r2SCAN meta-GGA gives VW8 (space group I4/mmm) a ρλ along the worst axis of 10.1 ×10⁻¹⁶ Ω m².
r2SCAN meta-GGA gives Ta2Ru5SiB2 (space group P4/mbm) a ρλ along the worst axis of 55.6 ×10⁻¹⁶ Ω m².
r2SCAN meta-GGA predicts that Sc8Sn (space group I4/mmm) has a ρλ along the worst axis of 29.6 ×10⁻¹⁶ Ω m².
r2SCAN meta-GGA predicts that Zr2MnGe2 (space group P4/mbm) has a ρλ along the worst axis of 26.7 ×10⁻¹⁶ Ω m² and a transport spin polarisation of 0.0 %.
r2SCAN meta-GGA predicts that SrCa3Al8 (space group R3m) has a ρλ along the worst axis of 13.5 ×10⁻¹⁶ Ω m².
r2SCAN meta-GGA predicts that La2RhPdGe4 (space group Amm2) has a ρλ along the worst axis of 43.0 ×10⁻¹⁶ Ω m².
r2SCAN meta-GGA predicts that Cs4AgAu3 (space group Pmm2) has a ρλ along the worst axis of 907 ×10⁻¹⁶ Ω m².
r2SCAN meta-GGA predicts that LaGaSnGe (space group Pmmm) has a ρλ along the worst axis of 15.2 ×10⁻¹⁶ Ω m².
r2SCAN meta-GGA gives Ba5In5Si (space group P-6m2) a ρλ along the worst axis of 61.1 ×10⁻¹⁶ Ω m².
r2SCAN meta-GGA predicts that Ta6Nb5 (space group C2/m) has a ρλ along the worst axis of 6.44 ×10⁻¹⁶ Ω m².
r2SCAN meta-GGA predicts that Ba4InO (space group I41/a) has a ρλ along the worst axis of 121 ×10⁻¹⁶ Ω m² and a transport spin polarisation of 42 %.
r²SCAN+rVV10 gives Ba3Au4Bi2 (space group C2/m) a ρλ along the worst axis of 382 ×10⁻¹⁶ Ω m².